First-principles data

compound, space group, case, functional, result
Sr2Bi3 intermetallic, "Immm, no. 71", -, r2SCAN+rVV10, N(EF) 0.47 per eV per atom
HgCdSnSe4 (mercury cadmium tin selenide), "I-4, no. 82", -, r2SCAN with spin–orbit coupling, VB split-off energy 0.34 eV; spin-splitting energy ΔE (VB) 0.00 meV; valence-band spin-splitting strength αv 0.21 eV Å; spin splitting of the conduction band 0.00 meV; spin-splitting parameter α of the conduction band 0.06 eV Å
RbNa3Ag2As2 (rubidium sodium silver arsenide), "Pm, no. 6", -, r2SCAN+rVV10 shifted to the HSE06 gap, refractive index for 589 nm light polarised at an angle of 35° to the a-axis 3.07; real part of the refractive index for E ∥ b at 589 nm 3.83; refractive index n for 589 nm light polarised at 47° to the c axis 3.91
CaCo2Si2 (calcium cobalt silicide), "I4/mmm, no. 139", "(001) facet, terminated by a half layer of Ca over Si", r2SCAN, half the trace of the surface stress tensor (tensile positive) 0.6 N/m
LaMgNi2Ge2 (lanthanum magnesium nickel germanide), "P-3m1, no. 164", -, r2SCAN, La 5d orbital occupancy per atom 2.2; normalized first moment of the occupied La 5d projected density of states about EF -2.27 eV; La 4f orbital occupancy per atom 0.2; normalized first moment of the occupied La 4f projected density of states about EF -1.59 eV; Ni 3d orbital occupancy per atom 8.9; normalized first moment of the occupied Ni 3d projected density of states about EF -1.95 eV
EuMnCoGe2 (europium manganese cobalt germanide), "I-4m2, no. 119", -, r2SCAN, magnetization 1.18 T; electron spin polarisation at εF 56 %
Ni3In2Se2 shandite, -, -, r2SCAN, magnetic moment per atom 0.0 μB/atom
Ti3Nb3GeSi2, "P-62m, no. 189", -, PBEsol, incompressibility 178 GPa
Li2SnTeO6, "Pnn2, no. 34", 119Sn Mössbauer spectrum, r2SCAN, Sn IS vs. CaSnO3 or SnO2 0.11 mm/s; electric quadrupole splitting at the tin nucleus 0.48 mm/s; electric field gradient Vzz at Sn -5.78 ×10²¹ V/m²; tin electric field gradient (EFG) asymmetry parameter 0.16
C28H22CuN4O6, "P-1, no. 2", -, r2SCAN+rVV10, mean N Bader volume 12.3 Å³; mean H Bader volume 6.3 Å³; mean Cu Bader volume 10.0 Å³; mean C Bader volume 9.9 Å³; mean O Bader volume 16.7 Å³
Sc3Pt4 intermetallic, "R-3, no. 148", -, r2SCAN, incompressibility 146 GPa
Ba4MnRuO8, Cmmm, "Ru 3d core level, reference: ruthenium, in space group 194", r2SCAN, initial-state term of the binding energy shift ΔEB 2.13 eV
RbCuMoBr6 (rubidium copper molybdenum bromide), "C2, no. 5", -, HSE06, largest magnitude of the magnetisation integrated over one Mo-centred atomic sphere 2.19 μB; largest magnitude of the magnetisation integrated over one Cu-centred atomic sphere 0.58 μB
Cu3SbTe4, "I-42m, no. 121", -, r2SCAN, density of states N(E) averaged over approximately EF ± 0.2 eV 0.296 states/eV per atom
CaIn2Pb intermetallic, "P4/mmm, no. 123", -, HSE06, θD from elastic constants 177.3 K
C17H12Mn2O5, "Pmn21, no. 31", -, r2SCAN+rVV10 shifted to the HSE06 gap, "n (E ∥ a, λ = 589 nm) 2.02; real part of the refractive index for E ∥ b at 589 nm 2.10; refractive index nc at 589 nm 2.17"